Simulation summary

HSE06 hybrid DFT gives Bi2PtIrO8 in P2/m a calculated band-gap energy of 0.00 eV.
r2SCAN+U predicts that Ba3YTi2O8 in #2 has an atomic volume of 15.4 Å^3/atom.
SevenNet-0+D3(BJ) (machine-learned potential) gives CsRbLi4Cl6 in C2/m a transverse sound velocity vt of the polycrystalline aggregate of 1.992 km s⁻¹ and an elastic Debye temperature θD of 232.8 K.
r2SCAN meta-GGA gives Gd12Mg3Al10Si6O48 in R-3 a mass density of 5.86 g/cm³, an energy relative to the most stable decomposition products of 38 meV/atom and a cohesive energy of the solid of 6.63 eV per atom.
r2SCAN meta-GGA predicts that Ba3Al2Ge2 in C2/m has a heat of formation of -0.49 eV per atom.
r2SCAN meta-GGA gives AgNb3O8 in #72 a dimensionless Fröhlich coupling strength for electrons of 2.79, a polaron binding energy E_pol (electron) of 191 meV, an effective mass of the electron polaron of 3.5 m₀, a hole Fröhlich parameter αh of 4.16, a hole polaron binding energy of 290 meV and a m* (hole polaron) of 13 m₀.
r2SCAN meta-GGA predicts that amorphous Cu59Zr41 (remark: a learned potential made the glass; this method failed its lab check) has a thermal conductivity at 300 K of 4.95 W/(m K), an electronic contribution to the thermal conductivity at 300 K of 4.29 W/(m K) and a lattice thermal conductivity κL at 300 K of 0.66 W/(m K).
r2SCAN+rVV10 gives C4H16N2O10 in #2 a me* (DOS) of 4.7 m₀, a Nc at 300 K of 2.5e+20 per cm³, an energy difference between the first and second conduction bands of 0.07 eV, a hole effective mass of 33 m₀, a DOS effective mass m*_DOS (holes) of 17 m₀ and a 300 K effective density of valence-band states NV of 1.8e+21 per cm³.
r2SCAN meta-GGA predicts that melt-quenched amorphous Fe80B13Si7 (remark: a learned potential made the glass) has a ρ of 7.22 g/cm³.
r2SCAN+rVV10 gives TiTe2 in #166 an average Bader charge of Ti of 1.49 e and an average Bader charge of Te of -0.74 e.
r2SCAN+rVV10 gives K2SrThTe4 in #10 an energy spacing of the two uppermost valence bands of 0.07 eV.
r2SCAN with HSE06 band edges gives an iron-on-titanium substitution in Ba4Ti3O10 in #42 (site 8c at 0 0.14 0.49, in the growth that favours it most) a formation energy in the -1 charge state with the Fermi level at the valence band maximum of 2.04 eV.
r2SCAN+rVV10 gives Li substituting for Au (12-fold site) in Au7Cu2 in P-62m (1 in 21) (remark: doubtful: it includes the strain energy of another functional's geometry) a substitutional energy of -1.18 eV.
r2SCAN+rVV10 gives CuScTe2 in #12 (remark: may be too low, without LO-TO splitting) a phonon cutoff frequency of 255 cm-1.
r2SCAN meta-GGA predicts that MnFePt2 in Cmmm has a ρλ along the worst axis of 24.6 ×10⁻¹⁶ Ω m².
rev-vdW-DF2 gives Ga4AlInN6 in #65 (-1.6% uniaxial strain along [001]) an atomic volume of 10.2 Å^3/atom.
r2SCAN meta-GGA predicts that Cu2Te2Se in #2 has a selenium electric field gradient (Vzz) of 28.1 ×10²¹ V/m² and a (Vxx − Vyy)/Vzz at the Se site of 0.37.
DFT (PBEsol) gives Fe5Ge in #164 a majority-spin plasma energy of 2.6 eV, a minority-spin plasma energy of 2.2 eV, a minority-spin electronic density of states N_↓(EF) of 0.52 per eV per atom and a minority-spin electron-phonon coupling constant λ of 0.45.
HSE06 hybrid DFT predicts that NaMoTl2F6 in #225 has a lowest optical phonon frequency at Γ (imaginary shown as negative) of 23.08 cm-1.
r2SCAN+rVV10 predicts that InSb2Se in #160 has a bare intraband plasma frequency ħω_p of 3.88 eV, a minimum principal-axis bare plasma energy ħω_p,min of 3.65 eV, an energy of the lowest-lying plasmon of 14.99 eV, an interband transition threshold of 0.72 eV, an opaque-surface solar absorptance α_sol of 51 % and a T_vis of a 10 nm film of 19 %.
PET-MAD-S 1.6 (machine-learned potential) gives WZn2Ag in P4/mmm an elastic stiffness constant C11 of 276.1 GPa, an elastic stiffness constant C12 of 31.98 GPa, an elastic stiffness constant C13 of 97.28 GPa, an elastic stiffness constant C33 of 144.0 GPa and an elastic stiffness constant C44 of 54.34 GPa.
MACE-MPA-0+D3(BJ) (machine-learned potential) predicts that Zn2Hf2GeO8 in #12 has a lowest optical phonon frequency at Γ (imaginary shown as negative) of 67.84 cm-1.
r2SCAN meta-GGA gives Ni3Si in #221 (at 600 K) a median MFP of heat-carrying phonons of 7.3 nm, a median velocity of the phonons responsible for heat conduction of 3.2 km s⁻¹ and a median phonon lifetime (heat-carrying modes) of 1.7 ps.
r2SCAN meta-GGA predicts that Y4SeS3 in #194 has a PDOS(EF) of yttrium 4d orbitals per eV per atom of Y of 0.62, a PDOS(EF) of selenium 4p orbitals per eV per atom of Se of 0.049 and a PDOS(EF) of sulfur 3p orbitals per eV per atom of S of 0.050.
HSE06+D3 gives Rb2AsSe2 in #12 a heat of formation of -0.92 eV per atom.
r2SCAN meta-GGA gives Zr10Ga3Sb3 in P-62m a ρλ along the worst axis of 35.0 ×10⁻¹⁶ Ω m².
r2SCAN with HSE06 band edges gives Mg on Sc's site in Sc2(SeO3)3 in P63/m (remark: further charges may be stable) a (-/0) level relative to the valence band maximum of 1.56 eV and a (-/0) level's depth below the conduction band minimum of 4.15 eV.
r2SCAN with HSE06 band edges gives a phosphorus-on-oxygen substitution in tetragonal BaTiO3 (site 1b at 0.5 0.5 0.04) (remark: further charges may be stable; By its imaginary polar vibration the perfect crystal would distort at 0 K, and these numbers are for the undistorted form) a ZPL position for hole capture by a center of charge -1 of 2.23 eV, a reorganization energy for hole capture by the q = -1 defect of 0.76 eV, a ⟨ħω⟩ (h⁺ capture, initial q = -1) of 62 meV, a lower bound on the HR factor for hole capture at charge -1 of 12.3 and a photoluminescence peak energy for radiative recombination of a valence-band hole with the defect in charge state -1 of 1.46 eV.
r2SCAN+rVV10 gives Bi3O2S2Cl in #107 a net magnetic moment μ of 0.00 μB/atom.
r2SCAN with HSE06 band edges predicts that Cl on O's site in Sn(SeO3)2 in P21/c (site 4e at 0.08 0.06 0.74) has a ZPL position for hole capture by a center of charge 0 of 2.58 eV, a reorganization energy for hole capture by the q = 0 defect of 1.44 eV, a ⟨ħω⟩ (h⁺ capture, initial q = 0) of 41 meV, a classical activation energy for non-radiative capture of a hole by the defect with charge 0 of 0.23 eV, a photoluminescence peak energy for radiative recombination of a valence-band hole with the defect in charge state 0 of 1.14 eV and an emission FWHM at 300 K for hole capture in charge state 0 of 0.70 eV.
r2SCAN+rVV10 gives FeVSe2 in #115 a C11 of 68.1 GPa, a C12 of 41.1 GPa, a C13 of 11.6 GPa, a C33 of 34.0 GPa, a C44 of 12.9 GPa and a C66 of 53.0 GPa.
DFT (PBEsol) gives a neutral Nb vacancy in TiNbV in P4/nmm (24-atom cell, from the pure elements) a formation energy E_f of 2.10 eV.